Simulation summary

Hf3SiO8 in I-42m by r2SCAN+rVV10 → unit-cell volume (Z = 2) 251.5 Å³
Ag2HgGeTe3S in Cm by r2SCAN+rVV10 → unit-cell volume (Z = 2) 463.4 Å³, volume per atom 28.96 Å³
Fr6O2IBr in P-6m2 by PET-MAD-S 1.6 (machine-learned potential) → unit-cell volume (10 atoms) 431.1 Å³
Li2AcInSe3S in Cm by HSE06 hybrid DFT → unit-cell volume (16 atoms) 388.1 Å³, volume per atom 24.26 Å³
Ge2C in Imm2 by DFT (PBEsol) → unit-cell volume 178.4 Å³, number of formula units Z 4
Ag8Sn in I4/mmm by DFT (PBEsol) → unit-cell volume 311.4 Å³, number of formula units Z 2
KH in Fm-3m by DFT (PBEsol) → unit-cell volume 176.0 Å³, number of formula units Z 4, volume per atom 22.00 Å³
ZrAuGa in P63/mmc by HISS+SOC → unit-cell volume (6 atoms) 108.0 Å³
Ca2Au3GaAl4 in P-4m2 by r2SCAN meta-GGA → unit-cell volume 199.9 Å³, number of atoms in the cell 10, volume per atom 19.99 Å³
Nb6Re in R-3 by PET-OMAD-S (machine-learned potential) → unit-cell volume (hexagonal axes, Z = 3) 357.4 Å³
cubic BaSnO3 in Pm-3m by DFT-LDA → unit-cell volume (Z = 1) 67.91 Å³
cubic RbPbBr3 in Pm-3m by DFT (PBE) → unit-cell volume 213.3 Å³, number of atoms in the cell 5
InBNP in P3m1 by r2SCAN meta-GGA → unit-cell volume (4 atoms) 55.55 Å³
TiHfCN in Pmm2 by r2SCAN meta-GGA → unit-cell volume (4 atoms) 45.49 Å³
PbGe2Se3 in P-3m1 by MACE-MPA-0 (machine-learned potential) → unit-cell volume 150.0 Å³, number of atoms in the cell 6
Ba2Ca2As2Te in R-3m by r2SCAN+rVV10 → unit-cell volume (hexagonal axes, Z = 3) 745.9 Å³
NiSi2AsP2 in Imm2 by DFT (PBEsol) → unit-cell volume 213.8 Å³, number of formula units Z 2, volume per atom 17.82 Å³
CaZn5 in P6/mmm by DFT (PBEsol) → unit-cell volume (6 atoms) 100.6 Å³
Mn2Fe5Pt in Amm2 by DFT (PBEsol) → unit-cell volume (Z = 2) 186.1 Å³
MgCd2ZnSe4 in P-42m by r2SCAN meta-GGA → unit-cell volume 211.9 Å³, number of formula units Z 1
SbB2N3 in P3m1 by rev-vdW-DF2 → unit-cell volume (Z = 2) 133.6 Å³, volume per atom 11.13 Å³
Sc3Co2PdAg3Zn3 in Imm2 by PET-OMat-S (machine-learned potential) → unit-cell volume (24 atoms) 389.8 Å³
cubic perovskite BaTiO3 by DFT-LDA → unit-cell volume (5 atoms) 61.49 Å³
SnPbSeTe in C2 by r2SCAN meta-GGA → unit-cell volume 509.9 Å³, number of atoms in the cell 16, volume per atom 31.87 Å³